compound  space group  theory  result
chalcopyrite AgInTe2  -  HISS+SOC  unit cell volume (16 atoms) 540.1 Å³
CeRhAs  Pnma  r2SCAN+D4  unit cell volume (Z = 4) 239.9 Å³
Cr2(PO4)(P2O7)  C2/c, No. 15  r2SCANh  unit cell volume (Z = 4) 757.1 Å³
Sc2Re3Os  P63/mmc  DFT (r2SCAN)  unit cell volume (12 atoms) 203.3 Å³